Simulation summary

At the r2SCAN with HSE06 band edges level, Zr(La) in rhombohedral AlLaO3 (under the most favorable growth conditions for the defect) shows a formation energy in the +1 charge state with the Fermi level at the valence band maximum of -2.04 eV, a formation energy in the 0 charge state with the Fermi level at the valence band maximum of 2.40 eV and a formation energy in the -1 charge state with the Fermi level at the valence band maximum of 7.70 eV.